DFT results

Q: What does hybrid DFT (HSE06) give for NbS₂ (niobium(IV) sulfide) (space group #186)?
A: The sizes of the largest moments within atomic spheres (Nb) is 0.50 μB.

Task: estimate the hybrid DFT (HSE06) result for VBrCl (space group P3m1).
Answer: sizes of the largest moments within atomic spheres (V) 2.50 μB

Q: What does hybrid DFT (HSE06) give for C₈H₂₀F₆N₄O₆PRh₂ (space group #2)?
A: The sizes of the largest moments within atomic spheres (Rh) is 0.29 μB.

Task: estimate the hybrid DFT (HSE06) result for K₂VF₅·H₂O (space group #15).
Answer: sizes of the largest moments within atomic spheres (V) 1.52 μB

Task: estimate the hybrid DFT (HSE06) result for C₁₀H₂₄Cl₄CuN₄S₂ (space group #2).
Answer: sizes of the largest moments within atomic spheres (Cu) 0.65 μB

Q: What does hybrid DFT (HSE06) give for YCrO₄ (yttrium chromate(V)) (space group #14)?
A: The sizes of the largest moments within atomic spheres (Cr) is 0.78 μB.

Q: What does hybrid DFT (HSE06) give for CuCs₄Sb₂Cl₁₂ (space group #12)?
A: The sizes of the largest moments within atomic spheres (Cu) is 0.59 μB.

Task: estimate the hybrid DFT (HSE06) result for Sr3Cr2O6 (space group I4/mmm).
Answer: sizes of the largest moments within atomic spheres (Cr) 2.33 μB